1. Mg<sub>2</sub>CdZnTe<sub>4</sub> (No. 8), uniaxial strain ε = -1.5% along [010]: r2SCAN lattice constant a 16.84 Å, lattice constant b 4.452 Å, lattice constant c 7.880 Å, density 4.686 g/cm³, mean distance to the nearest neighbour 2.727 Å, shortest distance from Te to its first shell of neighbours 2.671 Å
2. Er<sub>3</sub>Co<sub>2</sub>Ge<sub>4</sub> (No. 12): r²SCAN, for the best-conducting or the mean polarisation (remark: above a zero of ε1 at 1.18 eV that is too damped to count) energy of the lowest plasmon for the best-conducting or the mean polarisation 16.47 eV
3. C<sub>8</sub>H<sub>14</sub>NO<sub>7</sub>V (No. 2): HSE06 computed band gap 3.46 eV
4. In<sub>4</sub>AlP<sub>4</sub>As (No. 44): PBEsol lowest optical phonon at the zone centre (negative if imaginary) 49.63 cm⁻¹
5. cubic aluminum arsenide, H<sub>i</sub>–O<sub>As</sub> center: HSE06 binding energy (positive if they attract) (Fermi level at the valence band's top) 0.19 eV, binding energy (positive if they attract) (Fermi level at mid-gap) 1.84 eV, binding energy (positive if they attract) (Fermi level at the conduction band's bottom) 0.52 eV, binding energy (positive if they attract) (between neutral defects) 2.79 eV
6. Ag<sub>2</sub>MgGeS<sub>2</sub>Se<sub>2</sub> (No. 42): AM05 formation energy -0.44 eV per atom
7. Ti<sub>6</sub>NiAs<sub>2</sub> (No. 189): r²SCAN+SOC volume 15.5 Å³ per atom
8. Ge(TeO<sub>3</sub>)<sub>2</sub> (No. 14): HSE06 computed least direct gap 5.38 eV
9. Cs<sub>2</sub>LiCeF<sub>6</sub> (No. 225): r²SCAN+U shifted to the HSE06 gap onset of direct absorption at 10 per μm 6.68 eV, direct absorption at 589 nm 0.00 per μm, efficiency of an ideal solar cell 0.5 μm thick by direct absorption 0.0 %
10. Ga<sub>4</sub>Al<sub>2</sub>As<sub>3</sub>Bi<sub>3</sub> (No. 156): optPBE-vdW formation energy -0.13 eV per atom
11. RbIrF5 (C2/c): HSE06 computed least direct gap 2.49 eV
12. C<sub>19</sub>H<sub>14</sub>N<sub>2</sub>O<sub>4</sub> (No. 2): r²SCAN+rVV10 shifted to the HSE06 gap computed onset above band gap 0.08 eV, onset of direct absorption at 10 per μm 2.38 eV, direct absorption at 589 nm 0.00 per μm, efficiency of an ideal solar cell 0.5 μm thick by direct absorption 17.0 %
13. SbO(PO<sub>4</sub>) (No. 15), (110) surface, O termination above P, from the bulk band edges: r2SCAN surface electron affinity 7.53 eV
14. beta-iron selenide (No. 129): revTPSS (remark: in its own antiferromagnetic order) net magnetic moment 0.00 μB per atom
15. Zr<sub>3</sub>Rh<sub>2</sub>PdZnIn<sub>2</sub> (No. 38): r2SCAN electrons per atom (filled shells, Zr 4d) 3.0, band centre from the Fermi level (filled shells, Zr 4d) -2.24 eV, electrons per atom (filled shells, Rh 4d) 8.3, band centre from the Fermi level (filled shells, Rh 4d) -2.79 eV, electrons per atom (filled shells, Pd 4d) 9.3, band centre from the Fermi level (filled shells, Pd 4d) -3.57 eV
16. arsenopyrite-type rhodium diphosphide (No. 14): LC-ωPBE computed band gap 5.23 eV [measured: optical gap = 1.0 eV (300 K, direct, approximate)]
17. a-(HfO<sub>2</sub>)<sub>0.689</sub>(Al<sub>2</sub>O<sub>3</sub>)<sub>0.13</sub>(TiO<sub>2</sub>)<sub>0.181</sub>: r²SCAN with HSE06's shift (remark: a learned potential made the glass) computed Tauc gap 4.331 eV, refractive index at 633 nm 2.066
18. Ce<sub>3</sub>Pd<sub>4</sub>Si<sub>4</sub> (No. 71): r2SCAN states at the Fermi level per eV per atom of its element (Ce 5d) 0.80, states at the Fermi level per eV per atom of its element (Ce 4f) 1.26, states at the Fermi level per eV per atom of its element (Pd 4d) 0.27, states at the Fermi level per eV per atom of its element (Si 3p) 0.50
19. Ca<sub>2</sub>ScBiSn<sub>2</sub>O<sub>9</sub> (No. 65): LDA (remark: doubtful: it includes the strain energy of another functional's geometry) formation energy -2.45 eV per atom
20. Ba<sub>12</sub>V<sub>4</sub>O<sub>19</sub> (No. 12): HSE06 computed gap of one spin 4.17 eV
21. MgPd<sub>2</sub>PtO<sub>6</sub> (No. 65), V<sub>O</sub>, frac. coords [0.21, 0.37, 0], Wyckoff 8p: r²SCAN with HSE06 band edges emission width at 300 K (electron capture at charge 0) 0.20 eV
22. TiN (100) contact to SrZn<sub>2</sub>P<sub>2</sub> (0001): r²SCAN+rVV10 with HSE06 band edges (remark: this method failed a lab check: a barrier's change between two metals on one substrate) electron barrier 0.269 eV, hole barrier 1.18 eV
23. Heusler LuPd<sub>2</sub>Sn: r2SCAN electrons per atom (filled shells, Sn 5s) 1.3, band centre from the Fermi level (filled shells, Sn 5s) -8.09 eV, electrons per atom (filled shells, Sn 5p) 2.9, band centre from the Fermi level (filled shells, Sn 5p) -3.30 eV
24. TiWSTe<sub>3</sub> (No. 8): rVV10 highest zone-centre vibration of the computed cell 334.1 cm⁻¹
25. Fe2TeO6 (P42/mnm), at 300 K: r²SCAN+U frequency below which heat is carried in 100 nm grains (50%) 118 cm-1, frequency below which heat is carried in 100 nm grains (90%) 269 cm-1
26. Y<sub>5</sub>ZrAs<sub>6</sub> (No. 12): r2SCAN interband ε2 (0.5 eV) 2.9, interband ε2 (0.75 eV) 1.0, interband ε2 (1 eV) 2.7, interband ε2 (1.25 eV) 6.6, interband ε2 (1.5 eV) 6.9, interband ε2 (2 eV) 11
27. YMoO<sub>3</sub> (No. 62): r²SCAN+U elastic constant (C11) 356 GPa, elastic constant (C12) 142 GPa, elastic constant (C13) 169 GPa, elastic constant (C22) 237 GPa, elastic constant (C23) 119 GPa, elastic constant (C33) 269 GPa
28. reidite (ZrSiO4) (I41/a), Si vacancy: HSE06 (remark: further charges may be stable) transition level below conduction band (+3/+2) 5.58 eV
29. Ga<sub>4</sub>SiO<sub>8</sub> (No. 12), absolute temperature 600 K: r2SCAN lattice thermal conductivity within one 100 nm grain (a) 2.9 W/(m K), lattice thermal conductivity within one 100 nm grain (b) 6.5 W/(m K), lattice thermal conductivity within one 100 nm grain (c) 3.4 W/(m K)
30. Ca<sub>2</sub>MgPt<sub>4</sub>Sb<sub>3</sub> (No. 115): r2SCAN wavelength (dip in reflectance) 440 nm, reflectance (dip in reflectance) 36 %
31. C<sub>20</sub>H<sub>12</sub>O<sub>5</sub>W (No. 2): r²SCAN+rVV10 field gradient Vzz (W) 19.0 ×10²¹ V/m², field gradient's asymmetry (W) 0.42
32. CaPt<sub>3</sub>Ga<sub>4</sub> (No. 123): r2SCAN resistivity times mean free path along worst axis 15.7 ×10⁻¹⁶ Ω m²